DFT results

When Co2NiSn2S2 (C2/m) is calculated with SevenNet-l3i5 (machine-learned potential), the unit cell volume (Z = 2) is 224.6 Å³.

When IrAsTe (P2₁3) is calculated with HSE06, the unit cell volume is 234.6 Å³ and the number of atoms in the cell is 12.

We ran SevenNet-l3i5 (machine-learned potential) on Re2AlB2 (Cmmm) and found that its unit cell volume is 111.3 Å³ and its number of formula units Z is 2.

When YAg₃Co₄O₁₂ (Im3̄) is calculated with r²SCAN+U, the unit cell volume is 385.6 Å³ and the number of formula units Z is 2.

We ran r²SCAN+rVV10 on ordered K₁.₅Na₀.₅Te (Ibam) and found that its unit cell volume is 907.0 Å³, its number of atoms in the cell is 24 and its volume per atom is 37.79 Å³.

We ran r2SCAN on Ag3ScF6 (P6322) and found that its unit cell volume (20 atoms) is 305.4 Å³ and its volume per atom is 15.27 Å³.

When YRu (Pm3̄m) is calculated with SCAN, the unit cell volume (Z = 1) is 38.79 Å³.

We ran r2SCAN on Lu2NiZn (Fm-3m) and found that its unit cell volume (16 atoms) is 304.5 Å³.

We ran PET-OMAD-S (machine-learned potential) on ZrTi₂WN₂ (Amm2) and found that its unit cell volume (Z = 2) is 154.0 Å³.

We ran r²SCAN+rVV10 on CaBr2 (P-31m) and found that its unit cell volume is 286.7 Å³ and its number of atoms in the cell is 9.

We ran r²SCAN+U on RbYbCoO3 (Cmcm) and found that its unit cell volume (24 atoms) is 398.9 Å³.

We ran CHGNet 0.3.0 (machine-learned potential) on NiAg (Cmmm) and found that its unit cell volume is 58.58 Å³ and its number of formula units Z is 2.

When Ba₇Sn₄Sb₃O₂₁ (R3̄m) is calculated with r²SCAN+rVV10, the unit cell volume (hexagonal axes) is 1520 Å³ and the number of atoms in the cell is 105.

When sodium indate (NaInO₂) (R3̄m) is calculated with PBEsol, the unit cell volume (hexagonal axes) is 149.5 Å³ and the number of atoms in the cell is 12.

We ran B1WC on aluminum nitride (AlN) (Fm3̄m) and found that its unit cell volume is 65.06 Å³, its number of formula units Z is 4 and its volume per atom is 8.132 Å³.

When anti-K2NiF4-type Ca₄Bi₂O is calculated with PBEsol, the unit cell volume is 360.5 Å³ and the number of formula units Z is 2.